Computed values

Within DFT-r2SCAN, FeMgPd₂ (P4/mmm) is found to have a nearest neighbours (Fe–Pd) of 2.62 Å and a nearest neighbours (Mg–Pd) of 2.77 Å.
Mg5Pd2Zn5 (Immm) was studied in DFT-r2SCAN, where its reflectance (450 nm) equals 69 %, its reflectance (550 nm) equals 68 %, its reflectance (633 nm) equals 73 % and its reflectance (650 nm) equals 73 %.
Hydrogen in an interstitial position (Hᵢ) in AlLi₅O₄ (Pbca) (optimal growth conditions for forming the defect) was studied in r2SCAN with HSE06 band edges, where its formation energy with Fermi level at valence band top (charge +1) equals -1.85 eV, its formation energy with Fermi level at valence band top (charge 0) equals 3.27 eV and its formation energy with Fermi level at valence band top (charge -1) equals 6.40 eV.
CrGeOS (R3m) was studied in r2SCAN+rVV10, where its electrons per atom (filled shells, O 2p) equals 5.0, its band centre from the Fermi level (filled shells, O 2p) equals -5.31 eV, its electrons per atom (filled shells, S 3p) equals 4.3 and its band centre from the Fermi level (filled shells, S 3p) equals -3.59 eV.
Within r2SCAN+rVV10, AlNO₄ (P2/c) is found to have an exfoliation energy of 19.0 meV/Å².
Fe₂GeNTb (Cmcm) was studied in DFT-r2SCAN, where its density equals 8.38 g/cm³, its energy above competing phases equals 68 meV/atom and its states at Fermi level equals 0.08 per eV per atom.
Within r2SCAN+U, CuNi₃O₆ (Cmmm) is found to have a states at the Fermi level per eV per atom of its element (Cu 3d) of 0.13, a states at the Fermi level per eV per atom of its element (Ni 3d) of 0.15 and a states at the Fermi level per eV per atom of its element (O 2p) of 0.096.
Within DFT-r2SCAN, Ru2SbAs3 (Pm) (at 300 K) is found to have a lattice thermal conductivity of 22 W/(m K), an isotopically pure lattice thermal conductivity of 23 W/(m K), a lattice thermal conductivity in 100 nm grains of 13 W/(m K), a lattice thermal diffusivity of 10 mm²/s, an isochoric heat capacity of 2.13 MJ/(m³ K) and a heat capacity weighted anharmonic linewidth percent of frequency of 0.31.
An aluminum vacancy (V_Al) in Al₂Ca₃O₆ (I4/mmm) (optimal growth conditions for forming the defect) was studied in r2SCAN with HSE06 band edges, where its formation energy with Fermi level in mid gap equals 0.49 eV.
Within PET-OMat-S (machine-learned potential), Cd₃STe₃Zn (Pmm2) is found to have a lowest optical phonon at the zone centre (negative if imaginary) of 31.04 cm⁻¹.
Within G₀W₀@HSE06 with spin-orbit coupling, SbSn₂ (R-3m) (start: HSE06) is found to have a margin of the class by G0W0 of 0.30 eV.
Cr₂Mn₃O₂₄P₆Sn (P1) was studied in r2SCAN+U, where its largest spin moment within a sphere equals 4.03 μB.